First-principles data

Compound	Space group	Method	Remark	Result
Cr7Pt	I4/mmm	PBEsol	doubtful	unit-cell volume 190.0 Å³; number of formula units Z 2
GaAlAu4Ba2Ge2	C222, No. 21	HSE06	-	conventional cell volume 464.8 Å³; number of formula units Z 2
niobium tin oxide NbSnO4	P2/c, No. 13	MACE-MPA-0 (machine-learned potential)	-	unit-cell volume 158.9 Å³; number of formula units Z 2; volume per atom 13.25 Å³
La5Ag4In intermetallic	P4/mmm, No. 123	r2SCAN	-	unit-cell volume (10 atoms) 284.2 Å³
AlCu intermetallic	R-3m, No. 166	EAM (force field)	doubtful: it relaxed to a cell whose proportions differ from the given one's by over 8%	volume of the conventional unit cell (hexagonal axes, Z = 3) 86.50 Å³
MgLaPdSi2	F222	WC	-	cell volume 382.0 Å³; number of atoms in the cell 20
strontium ruthenium tin oxide Sr2RuSnO6	I4/m, No. 87	LDA	not the ground state	volume of the unit cell 247.7 Å³; number of atoms in the cell 20; volume per atom 12.39 Å³
NaC4O3N2H4Br	C2/c, No. 15	r2SCAN	-	unit cell volume 1410 Å³; number of formula units Z 8